First-principles data

Crystal & Symmetry & Theory & Unscreened plasma energy of free electrons [eV] & Least unscreened plasma energy over polarisations [eV] & Lowest plasmon [eV] & Sunlight absorbed by an opaque piece [%] & Daylight through a 10 nm film [%] & Width of hyperbolic range [eV] \\
\hline
Lu$_{3}$Pd$_{2}$Ga$_{9}$ & Immm & r²SCAN & 2.94 & 2.69 & 14.84 & 40 & 14 & 0.00 \\